Cu$_2$LiP$_2$ (I4/mmm, No. 139)
functional: r2SCAN
magnetic moment: 0.00 μB/atom

AlCuPt (P-3m1, No. 164)
functional: WC
density of states within about 0.2 eV of the Fermi energy: 0.310 states/eV per atom

Al$_5$Cu$_4$Ca$_2$ (Fmmm, No. 69)
functional: r2SCAN
formation energy per atom: -0.27 eV per atom

NaCl-type chromium monocarbide
functional: r2SCAN
magnetic moment: 0.95 μB/atom

BiAu$_2$Pd (Pmmn, No. 59)
functional: r2SCAN
free-carrier plasma frequency: 4.72 eV
√⟨v_F²⟩: 7.52 ×10⁵ m/s
product of electrical resistivity ρ and carrier mean free path λ: 17.2 ×10⁻¹⁶ Ω m²
lowest Drude plasma frequency: 4.05 eV
largest principal value of ω$_p$: 5.30 eV
product of resistivity and electron mean free path along the most favourable axis: 14.3 ×10⁻¹⁶ Ω m²

Li$_4$P$_2$O$_7$ (lithium pyrophosphate) (P2$_1$/c, No. 14)
functional: r2SCAN
B/G: 1.82
longitudinal sound velocity: 6.64 km/s
transverse sound velocity: 3.74 km/s
average acoustic velocity: 4.16 km/s
θ$_D$: 560 K
theoretical minimum κ$_L$: 1.6 W/(m K)

UMg$_2$Tl$_3$Te$_6$ (C2/m, No. 12)
functional: r²SCAN+rVV10
magnetic moment: 0.00 μB/atom

VTiN$_2$ (P4/mmm, No. 123), dilute-limit Si incorporation
functional: r2SCAN
remark: it replaces V; with a chemical potential of -1.68 eV for the replaced atom
E$_{sol}$ relative to the pure solute element: 0.36 eV

SnGa$_2$Ba$_3$Ge (Imm2, No. 44)
functional: r2SCAN
density of states at the Fermi energy including spin-orbit interaction: 0.32 per eV per atom

Ga$_7$Zn$_2$Mg$_2$ (C2/m, No. 12)
functional: r2SCAN
DOS at the Fermi level: 0.30 per eV per atom

AlNb$_6$Ti (41-50) surface (R-3m, No. 166)
functional: PBEsol
E$_{surf}$: 2.43 J m-2

Be$_7$Cu$_5$ (R-3m, No. 166)
functional: r2SCAN
theoretical density: 5.70 g/cm3
cohesive energy per atom: 3.95 eV per atom
DOS at the Fermi level: 0.193 per eV per atom

GaNiLaN (P4/nmm, No. 129)
functional: r2SCAN
N_5d(E$_F$) of La in states/(eV·La atom): 0.30
N_4f(E$_F$) of La in states/(eV·La atom): 0.052
N_3d(E$_F$) of Ni in states/(eV·Ni atom): 0.46
N_4s(E$_F$) of Ga in states/(eV·Ga atom): 0.073
N_4p(E$_F$) of Ga in states/(eV·Ga atom): 0.26
N_2p(E$_F$) of N in states/(eV·N atom): 0.13

IrRu in contact with amorphous HfO$_2$
functional: r2SCAN
remark: a learned potential made the glass; this method failed a lab check: effective work function on HfO₂
WF_eff: 4.470 eV

LaTaO$_4$ (lanthanum tantalate) (C2/c, No. 15)
functional: HSE06
calculated minimum vertical gap between the valence and conduction bands: 5.81 eV

Pd$_3$V$_2$ (I4/mmm, No. 139), +3% axial strain in the [110] direction
functional: PBEsol
volume: 13.9 Å³/atom